DFT results

Calculations on PtCoGeSi (Pmc21) with DFT-PBEsol yield a cell volume of 109.7 Å³ and a number of atoms in the cell of 8.
Calculations on Y2PdPt (Pmc21) with DFT-r2SCAN yield a cell volume (Z = 2) of 177.1 Å³.
Calculations on NbPt5Pd2 (I4/mmm, #139) with DFT-r2SCAN yield a cell volume (16 atoms) of 247.2 Å³ and a volume per atom of 15.45 Å³.
With DFT-HSE06, we obtain for InGa5N6 (P3m1, #156) a cell volume (Z = 1) of 144.2 Å³ and a volume per atom of 12.02 Å³.
With DFT-PBE, we obtain for SmRu (Pnma, #62) a cell volume of 194.9 Å³, a number of atoms in the cell of 8 and a volume per atom of 24.36 Å³.
Calculations on NaSnIrH6 (P3m1, #156) with DFT-PBEsol yield a cell volume (9 atoms) of 96.35 Å³.
Calculations on ordered CaCu2Te1.5Se0.5 (Cm, #8) with DFT-HSE06 yield a cell volume of 463.3 Å³ and a number of atoms in the cell of 20.
With rev-vdW-DF2, we obtain for As (R-3m, #166) a cell volume (hexagonal axes) of 281.6 Å³, a number of atoms in the cell of 12 and a volume per atom of 23.46 Å³.
Calculations on LiO2Cl (Cmcm) with DFT (LDA) (remark: doubtful: it relaxed to a cell whose proportions differ from the given one's by over 8%) yield a cell volume of 191.6 Å³ and a number of atoms in the cell of 16.
Calculations on Ba4Ru3O10 (Cmce, #64) with DFT-r2SCAN yield a cell volume of 1005 Å³ and a number of formula units Z of 4.
Calculations on Zr2N2O (I4/mmm) with DFT-PBEsol yield a cell volume (Z = 2) of 175.6 Å³.
With DFT-PBEsol, we obtain for B1 CaTe a cell volume of 250.3 Å³ and a number of atoms in the cell of 8.
Calculations on Sc2Rh4ZnGa (P4/mmm, #123) with DFT-PBEsol yield a cell volume of 116.4 Å³ and a number of atoms in the cell of 8.
With r2SCAN+rVV10, we obtain for HfPt3Se5Te3 (P3m1, #156) a cell volume (Z = 1) of 284.3 Å³.
Calculations on La4Pd3PtBi4 (P-43m, #215) with DFT-HSE06 yield a cell volume of 329.5 Å³, a number of formula units Z of 1 and a volume per atom of 27.46 Å³.
Calculations on Sc2SeS (R3m) with DFT-r2SCAN yield a cell volume (hexagonal axes) of 228.1 Å³ and a number of atoms in the cell of 12.
Calculations on HfPtTe4 (P2/m, #10) with rev-vdW-DF2 yield a cell volume (6 atoms) of 170.0 Å³.
With r2SCANh, we obtain for La7YAg8O16 (P-1, #2) a cell volume of 607.7 Å³ and a number of atoms in the cell of 32.
Calculations on Na3SbSe4 (P-43m, #215) with r2SCAN+rVV10 yield a cell volume (8 atoms) of 258.0 Å³.
Calculations on BeHg2Zn2Te5 (R3m, #160) with DFT-PBE yield a cell volume (hexagonal axes) of 928.9 Å³ and a number of atoms in the cell of 30.
Calculations on LiBiTi2O6 (P4mm, #99) with DFT-PBEsol yield a cell volume of 124.1 Å³ and a number of formula units Z of 1.
With SevenNet-0 (machine-learned potential), we obtain for RuAl2Mo2C5 (R3m) a cell volume (hexagonal axes, 30 atoms) of 311.5 Å³.
Calculations on Au2InGe (R-3m, #166) with DFT-r2SCAN yield a cell volume (hexagonal axes, 12 atoms) of 251.4 Å³.
Calculations on MoTcP2 (Pmn21, #31) with DFT-r2SCAN yield a cell volume of 112.4 Å³ and a number of formula units Z of 2.